DFT results

SrInI$_{2}$Br (Cmcm, #63) by r²SCAN+rVV10 -> in-plane electron mass 0.44 m_0, DOS effective mass m$_{d}$* of the conduction band 0.63 m_0, effective density of states in the conduction band at 300 K 1.2e+19 cm⁻³, energy difference between the first and second conduction bands 0.61 eV, hole effective mass m$_{h}$* 1.4 m_0, in-plane effective mass of holes 1.6 m_0